Calculated properties

formula & space group & functional & plasma frequency [eV] & rms Fermi velocity [×10⁵ m/s] & resistivity times mean free path [×10⁻¹⁶ Ω m²] & lowest plasma frequency [eV] & highest plasma frequency [eV] & resistivity times mean free path along best axis [×10⁻¹⁶ Ω m²] \\
\hline
Y$_{4}$NiSe$_{3}$ & Cmmm, No. 65 & DFT (r2SCAN) & 2.03 & 2.74 & 35.5 & 1.68 & 2.29 & 28.5 \\
BiIn$_{2}$TeO$_{8}$ & Cmmm, No. 65 & DFT (r2SCAN) & 2.56 & 5.49 & 41.9 & 0.58 & 4.12 & 16.1 \\